Computed values

Q: What does optB88-vdW give for Zr<sub>3</sub>S<sub>2</sub>Se<sub>4</sub> in P3m1, trigonal (on the lattice of Ti3S2Se4)?
A: The DOS within ~0.2 eV of E<sub>F</sub> is 0.173 states/eV per atom.

Task: estimate the r2SCAN meta-GGA result for TaBr<sub>4</sub>Cl in P-1, triclinic.
Answer: magnetic moment per atom 0.00 μB/atom

Q: What does r2SCAN+rVV10 with HSE06 band edges give for Pmn21 AgCu2PS4(010) on P21/c La2SiO5(10-1)?
A: The valence-band edge of AgCu<sub>2</sub>PS<sub>4</sub> above that of La<sub>2</sub>SiO<sub>5</sub> is 1.47 eV and the conduction-band edge of AgCu<sub>2</sub>PS<sub>4</sub> above that of La<sub>2</sub>SiO<sub>5</sub> is -2.28 eV.

Q: What does r2SCAN+rVV10 give for SnGeSe<sub>3</sub> in P-31m, trigonal?
A: The asymmetry parameter η of the Se EFG tensor is 0.62.